{"compound": "Ag1 Ca3 Mg5", "space_group": "No. 189", "method": "DFT (r2SCAN)", "interband ε2 at 3 eV": 3.1, "interband ε2 at 5 eV": 2.8}
{"compound": "Al2 Pd8 Ta1", "space_group": "No. 71", "method": "DFT (r2SCAN)", "G-modulus [GPa]": 69.9, "E-modulus [GPa]": 186, "Poisson's coefficient ν": 0.33, "ρ [g cm⁻³]": 10.8, "bulk modulus under hydrostatic loading [GPa]": 180, "elastic anisotropy index Aᵁ": 0.30}
{"compound": "O12 Sb5 Y1", "space_group": "No. 166", "method": "DFT (r2SCAN)", "single-crystal elastic constant C11 [GPa]": 230, "single-crystal elastic constant C12 [GPa]": 72.2, "single-crystal elastic constant C13 [GPa]": 52.3, "single-crystal elastic constant C33 [GPa]": 145, "single-crystal elastic constant C44 [GPa]": 47.9, "single-crystal elastic constant C14 [GPa]": -8.5}
{"compound": "Co2 Rh1 Sc6", "space_group": "No. 71", "method": "DFT (r2SCAN)", "G-modulus [GPa]": 35.3, "E-modulus [GPa]": 93.2, "Poisson's coefficient ν": 0.32, "ρ [g cm⁻³]": 4.82, "bulk modulus under hydrostatic loading [GPa]": 86.7, "elastic anisotropy index Aᵁ": 0.12}
{"compound": "CrP2", "space_group": "C2/m", "method": "HSE06 + spin-orbit coupling", "S_undoped(300 K) [uV/K]": 16, "S_undoped(600 K) [uV/K]": 25, "S_undoped(900 K) [uV/K]": 28}
{"compound": "Ge2 Hf1 Ni2 Si2 Zr3", "space_group": "No. 8", "method": "OFR2", "computed Eg [eV]": 0.00}
{"compound": "ordered HfGa0.5Al0.5", "space_group": "No. 109", "method": "DFT (r2SCAN)", "E_compound − E_competing phases [meV atom⁻¹]": 38, "N(EF) [per eV per atom]": 0.43}
{"compound": "MgMnO(PO4)", "space_group": "Cc", "method": "r2SCAN+U and HSE06", "maximum thickness-shear electromechanical coupling coefficient k² [%]": 2.6, "maximum effective transverse piezoelectric coefficient e31,f [C/m2]": 0.75, "max. energy harvesting FoM [GPa]": 5.9}
{"compound": "Ag1 Cu2 In1", "space_group": "No. 44", "method": "DFT (r2SCAN)", "single-crystal elastic constant C44 [GPa]": 27.1, "single-crystal elastic constant C55 [GPa]": 62.7, "single-crystal elastic constant C66 [GPa]": 65.9}
{"compound": "Ag3 Br6 I2 Mo1", "space_group": "No. 12", "method": "hybrid DFT (HSE06)", "computed Eg [eV]": 0.00}
{"compound": "O8 P2 Pb1 Zr1", "space_group": "No. 164", "method": "DFT (r2SCAN)", "ΔHf [eV/atom]": -2.63}
{"compound": "TiNb5N6", "space_group": "P-62m", "method": "hybrid DFT (HSE06)", "computed Eg [eV]": 0.00}
{"compound": "Mg3PdAl3Si2", "space_group": "P-62m", "method": "DFT (r2SCAN)", "computed Eg [eV]": 0.00}
{"compound": "orthorhombic perovskite potassium cadmium trifluoride", "method": "DFT (r2SCAN)", "one-dimensional rms displacement of K atoms at 298 K [Å]": 0.150, "one-dimensional rms displacement of Cd atoms at 298 K [Å]": 0.097, "one-dimensional rms displacement of F atoms at 298 K [Å]": 0.156}
{"compound": "Pt1 Zn5", "space_group": "No. 189", "method": "DFT (r2SCAN)", "DOS at EF with SOC [per eV per atom]": 0.24, "SOC-corrected cohesive energy [eV/atom]": 2.37}
{"compound": "Al1 Ga3 Pd4 Y2", "space_group": "No. 115", "method": "DFT (r2SCAN)", "mean atoms-in-molecules (AIM) charge on Y [e]": 1.79, "mean atoms-in-molecules (AIM) charge on Pd [e]": -1.31, "mean atoms-in-molecules (AIM) charge on Ga [e]": 0.05, "mean atoms-in-molecules (AIM) charge on Al [e]": 1.52}
{"compound": "ordered Mg0.5Hg0.5I", "system": "thin (11-20)-oriented layer, ≈8-Å-thick layer with the outermost I substituted by Cl, indices in the ordered crystal's lattice basis", "method": "rVV10", "electron affinity [eV]": 3.28}
{"compound": "Pt(110) on a HoTl(110) substrate, fit 2", "method": "r2SCAN+rVV10", "separation work [J/m^2]": 4.32, "shortest distance across the interface [Å]": 2.54, "work function difference (Pt minus HoTl) [eV]": 1.64}
{"compound": "amorphous Zr54Hf38Ba8 oxynitride with 50% N", "method": "r2SCAN+rVV10", "remark": "a learned potential made the glass", "mass density [g cm⁻³]": 7.19}
{"compound": "ruarsite (RuAsS)", "space_group": "P21/c", "method": "DFT (r2SCAN)", "static dielectric constant ε0": 24.8}
{"compound": "Sr2TiMoO6", "space_group": "Pmmm", "method": "r2SCAN+U", "total magnetic moment per atom [Bohr magnetons per atom]": 0.00}
{"compound": "pilsenite (Bi4Te3)", "method": "r2SCAN+D4", "total magnetic moment per atom [Bohr magnetons per atom]": 0.00}
{"compound": "HfPd2Zn", "space_group": "Fm-3m", "method": "DFT (r2SCAN)", "B0 [GPa]": 165}
{"compound": "As4 Ba3 Ni4", "space_group": "No. 47", "method": "DFT (r2SCAN)", "Ba 5d PDOS at EF (states/eV/Ba atom)": 0.22, "Ni 3d PDOS at EF (states/eV/Ni atom)": 0.68, "As 4s PDOS at EF (states/eV/As atom)": 0.017, "As 4p PDOS at EF (states/eV/As atom)": 0.36}